First-principles data

LiHF2 (R-3m) by r2SCAN → magnetic moment per formula unit 0.00 μB
Ca2Fe7O11 (C2/m) by r2SCAN+U → magnetic moment per formula unit 0.00 μB
Co3Pd4Ni (Pmm2) by LDA (remark: another spin order may be lower) → magnetic moment per formula unit 7.62 μB
MoNiP2 (P-3m1) by r2SCAN+rVV10 → magnetic moment per formula unit 0.00 μB
Hf3VO8 (P-4m2) by r2SCAN (remark: another spin order may be lower) → magnetic moment per formula unit 1.00 μB
In2ThO4 (P4/mmm) by r2SCAN → magnetic moment per formula unit 0.00 μB
Ca2CoAg (P4/mmm) by PBEsol (remark: another spin order may be lower) → magnetic moment per formula unit 0.64 μB
CuSbAs2 (I-42d) by r2SCAN → magnetic moment per formula unit 0.00 μB
Tl2HgNpBr6 (R3) by r2SCAN+rVV10 → magnetic moment per formula unit 3.0 μB
GdTaGe (P4/nmm) by r2SCAN → magnetic moment per formula unit 7.72 μB
TbPd5Ga2 (I4/mmm) by r2SCAN (remark: 4f moments left out) → magnetic moment per formula unit 0.00 μB
W4FeCoB4 (P4/m) by r2SCAN → magnetic moment per formula unit 0.00 μB
Sr2CuI6 (C2/m) by r2SCAN+rVV10 (remark: another spin order may be lower) → magnetic moment per formula unit 0.93 μB
Ba2Zr7O16 (R-3) by r2SCAN → magnetic moment per formula unit 0.00 μB
HfNi2Si2 (I4/mmm) by PBEsol → magnetic moment per formula unit 0.00 μB
Ba10Y5Cu15O33 (P-1) by r2SCAN → magnetic moment per formula unit 0.00 μB
CoPdNi2 (P4/mmm) by PBEsol → magnetic moment per formula unit 3.6 μB
Lu4Zr3O12 (P-1) by r2SCAN → magnetic moment per formula unit 0.00 μB
LiHfIr2H6 (Fm-3m) by r2SCAN → magnetic moment per formula unit 0.00 μB
Ba3Sn3N4 (P-1) by r2SCAN → magnetic moment per formula unit 0.00 μB
Na5GaO4 (Pmmn) by r2SCAN → magnetic moment per formula unit 0.00 μB
Na2CuN (P-3m1) by r2SCAN → magnetic moment per formula unit 0.00 μB
Sc2CoIn (P4/mmm) by MGGAC (remark: doubtful) → magnetic moment per formula unit 1.00 μB
CuAlGeSe4 (I-4) by r2SCAN+rVV10 → magnetic moment per formula unit 0.00 μB
HgCd3 (P63/mmc) by r2SCAN+rVV10 → magnetic moment per formula unit 0.00 μB
RbFeAs3O9 (P-6c2) by PBE+U → magnetic moment per formula unit 0.00 μB
Tl4Ru4O13 (Pmma) by r2SCAN → magnetic moment per formula unit 0.00 μB
NH4FeS2 (C2/m) by r2SCAN+rVV10 → magnetic moment per formula unit 0.00 μB
W3P (I-4) by r2SCAN → magnetic moment per formula unit 0.00 μB
LaFeNiSi2 (I-4m2) by r2SCAN → magnetic moment per formula unit 0.00 μB
Ni8Pt (P-3m1) by r2SCAN → magnetic moment per formula unit 6.34 μB
FeCuGa2 (P4/mmm) by LDA (remark: another spin order may be lower) → magnetic moment per formula unit 1.21 μB